Within HSE, triclinic ordered Hf1.5Zr0.5NbVN4 (space group P1) (remark: doubtful: the cells may differ in a second way, such as a distortion that only some of them made, so their differences needn't come from the stated change) is found to have an energy of mixing from Hf2NbVN4 and Zr2NbVN4 in the Cm structure of -7.194 meV/atom.